Computed values

Formula & Space group & Method & Result \\
\hline
trigonal ULi$_4$Rb$_2$O$_6$ & P$\bar{3}$m1 & DFT (PBEsol) & cell volume V (13 atoms) 179.9 Å³ \\
orthorhombic Ba$_2$Ge$_3$Si & Pnma & r²SCAN+rVV10 & cell volume V 713.3 Å³; number of formula units Z 4; volume per atom 29.72 Å³ \\
tetragonal AlLiCl$_4$ & I$\bar{4}$ & r²SCAN+rVV10 & cell volume V 298.3 Å³; number of atoms in the cell 12 \\
tetragonal InZn$_2$SrGe & I4mm & r2SCAN meta-GGA & cell volume V 220.7 Å³; number of atoms in the cell 10 \\
Ti4C5 & I4/m & DFT (PBEsol) & cell volume V 195.8 Å³; number of formula units Z 2; volume per atom 10.88 Å³ \\
orthorhombic Fe$_2$MnB$_4$ & Immm & r²SCAN+rVV10 & cell volume V 110.3 Å³; number of atoms in the cell 14 \\
cubic Hf$_4$P & Pm$\bar{3}$m & HSE06 hybrid DFT & cell volume V (5 atoms) 113.0 Å³ \\
rhombohedral AsSbSe$_2$Te & R3m & MACE-MPA-0+D3(BJ) (machine-learned potential) & cell volume V (hexagonal axes) 386.8 Å³; number of atoms in the cell 15 \\
δ′-NbN & P63/mmc & r2SCAN meta-GGA & cell volume V 42.63 Å³; number of formula units Z 2 \\
BaRh2B2 & I4/mmm & r²SCAN+rVV10 & cell volume V (10 atoms) 172.6 Å³ \\
monoclinic Ag$_5$Cs$_4$O$_{10}$ & P2/m & r2SCAN meta-GGA & cell volume V (19 atoms) 395.6 Å³ \\
monoclinic Ga$_2$Mn$_3$O$_8$ & C2/m & r²SCAN+U+rVV10 & cell volume V (Z = 2) 278.5 Å³ \\
tetragonal K$_2$SeCl$_4$ & I4/mmm & r2SCAN meta-GGA & cell volume V (14 atoms) 419.9 Å³ \\
La2NbVO8 & I-4 & DFT (PBEsol) & cell volume V (24 atoms) 325.8 Å³ \\
tetragonal CdMgTe$_2$ & P$\bar{4}$m2 & r²SCAN+D3(BJ) & cell volume V 134.9 Å³; number of atoms in the cell 4 \\
orthorhombic AlW & Cmme & DFT (PBEsol) & cell volume V (8 atoms) 124.7 Å³; volume per atom 15.59 Å³ \\
cubic Cu$_2$Sb & Fm$\bar{3}$m & OFR2 & cell volume V (Z = 4) 213.7 Å³ \\
L12 Pt$_3$Zn & Pm$\bar{3}$m & DFT (PBEsol) & cell volume V (4 atoms) 58.20 Å³; volume per atom 14.55 Å³ \\
cubic Pb$_2$CaTeO$_6$ & Fm$\bar{3}$m & r2SCAN meta-GGA & cell volume V 564.3 Å³; number of atoms in the cell 40 \\
rhombohedral CdHgTe$_2$ & R3m & PBE+D3(BJ) & cell volume V (hexagonal axes) 418.7 Å³; number of formula units Z 3 \\
NaCl & - & BLYP & cell volume V 193.7 Å³; number of atoms in the cell 8 \\
orthorhombic SnSi$_3$O$_8$ & Immm & r2SCAN meta-GGA & cell volume V 213.0 Å³; number of formula units Z 2 \\
monoclinic GaMoOCl$_4$ & C2 & rVV10 & cell volume V 321.2 Å³; number of formula units Z 2 \\
HfV3C2N2 & Pmmm & DFT (PBEsol) & cell volume V 76.31 Å³; number of formula units Z 1; volume per atom 9.538 Å³ \\